Computed values

* HfNbN2 in P-6m2: PBEsol volume of the conventional unit cell 43.41 Å³, number of formula units Z 1, volume per atom 10.85 Å³
* ordered HgAs1.5P0.5 in Pc: HISS volume of the conventional unit cell (12 atoms) 309.1 Å³